Simulation summary

At the DFT (r2SCAN) level, Ru₂Sb₃Te (Pm) (remark: metallic, and in good metals electrons carry most of the heat) shows a B/G of 1.49, a longitudinal elastic wave velocity (vl) of 5.02 km/s, a sound velocity vT (shear mode) of 2.99 km/s, a mean sound speed of 3.31 km/s, a characteristic Debye temperature Θ of 351 K and a minimum phonon thermal conductivity of 0.78 W m⁻¹ K⁻¹. At the DFT (r2SCAN) level, 51R-SiC (R3m) (remark: signs depend on the cell's orientation) shows an ionic contribution to the Pockels coefficient r51 of -0.25 pm/V, an ionic contribution to the Pockels coefficient r13 of -0.29 pm/V, an ionic contribution to the Pockels coefficient r33 of 0.71 pm/V and an ionic contribution to the Pockels coefficient r22 of 0.02 pm/V. According to r2SCAN with HSE06 band edges, the point defect Ba(Bi) in Ba₃Bi₂(PO₄)₄ (C2/c) (remark: further charges may be stable) has an ε(0/-1) − Ev of 1.50 eV and an Ec − ε(0/-1) of 4.04 eV. According to DFT (r2SCAN), MoGaAl (P1) has an elastic tensor component C45 of 23.7 GPa, an elastic tensor component C46 of 13.4 GPa and an elastic tensor component C56 of 4.5 GPa. At the DFT (r2SCAN) level, Ba4PbSbO8 (Cmmm) shows an average volume per atom of 18 Å³/atom. At the DFT (r2SCAN) level, CaNi2GeAs (I4mm) shows a ⟨q_Bader⟩(Ca) of 1.41 e, a ⟨q_Bader⟩(Ni) of -0.17 e, a ⟨q_Bader⟩(Ge) of -0.32 e and a ⟨q_Bader⟩(As) of -0.75 e. At the HSE06+SOC level, Ba₂MgAsP (Cmc2₁) shows an undoped electrical conductivity over relaxation time at 900 K of 0.00033 ×10¹⁸ per Ω m s. According to DFT (r2SCAN), Sc₄SnSbO (Cmcm) has a Sc 3d PDOS per atom integrated over occupied states of 1.8, a centroid of the occupied Sc 3d PDOS (EF = 0) of -2.20 eV, a Sn 5s PDOS per atom integrated over occupied states of 1.4, a centroid of the occupied Sn 5s PDOS (EF = 0) of -7.97 eV, a Sn 5p PDOS per atom integrated over occupied states of 3.5 and a centroid of the occupied Sn 5p PDOS (EF = 0) of -2.42 eV. According to r2SCAN+U, Mn₃TiO₈ (P6₃mc) (at a temperature of 600 K) has a κL,a of 11 W m⁻¹ K⁻¹, a b-axis lattice thermal conductivity of 11 W m⁻¹ K⁻¹ and a c-axis lattice thermal conductivity of 6.7 W m⁻¹ K⁻¹. According to SCAN+rVV10, VRu₂Si (P4/mmm) has an average volume per atom of 13 Å³/atom. According to r2SCAN+rVV10, Ag₂BiAuCl₆ (P1) has a formation energy of -0.8 eV per atom. At the r2SCAN+rVV10 level, PbAc₂S₄ (I4̄2d) shows a mean Bader atomic volume of lead of 23.5 Å3, a mean Bader atomic volume of actinium of 23.6 Å3 and a mean Bader atomic volume of sulfur of 27.7 Å3. At the r2SCAN+rVV10 with HSE06 band edges level, the point defect La(Ca) in CaBr₂·6H₂O (P321) (remark: further charges may be stable) shows an unpaired-electron count n_unp at a net charge of +1 of 0.00 and an unpaired-electron count n_unp at a net charge of 0 of 1. At the DFT (r2SCAN) level, TaSi (Pnma) shows an rms Fermi velocity of 5.69 10⁵ m/s, an unscreened plasma frequency along a of 4.48 eV, an ωp,b of 6.20 eV and an intraband plasma frequency for c-axis polarisation of 4.40 eV. At the DFT (r2SCAN) level, LaPd₅P₂ (Immm) shows a zz component of the La electric-field-gradient tensor in its principal axis system of -4.58 ×10²¹ V/m², an asymmetry parameter of the electric field gradient at La of 0.53, a La NQCC (absolute value) of 22.8 MHz, a highest ν_NQR(La) of 4.75 MHz, a zz component of the P electric-field-gradient tensor in its principal axis system of -3.43 ×10²¹ V/m² and an asymmetry parameter of the electric field gradient at P of 0.94. At the hybrid DFT (HSE06) level, Hᵢ-V(In) in InGaZnO₄ (P2/m) (ordered alloy structure) (remark: the host may rearrange around v_In–H_i(+1)) shows an ε(+1/-1) − Ev of 1.09 eV and an Ec − ε(+1/-1) of 1.89 eV.